First-principles data

| formula | space group | functional | B_0 [GPa] |
|---|---|---|---|
| Zr2Ni12P7 | P-6 | r2SCAN meta-GGA | 207 |
| BaPdZn2 | R3m | r2SCAN meta-GGA | 51 |
| HfNb3N2 | P4mm | PET-OMat-S (machine-learned potential) | 207 |
| Ta2V2Mo3 | C2/m | r2SCAN meta-GGA | 227 |
| PdAu15 | P-6m2 | r2SCAN meta-GGA | 154 |
| barium ferrate | Pnma | r2SCAN+rVV10 | 60 |
| B5N2As3 | Imm2 | PET-MAD-S 1.6 (machine-learned potential) | 193 |
| Li2BaO2 | P-3m1 | MACE-MPA-0 (machine-learned potential) | 63 |
| MnNi3S4 | P-43m | vdW-DF-C09 | 74 |
| Fe2Sb3 | R-3c | r2SCAN meta-GGA | 69 |
| YSc2P3 | Immm | r2SCAN meta-GGA | 97 |
| CsPaO3 | Pm-3m | r2SCAN meta-GGA | 142 |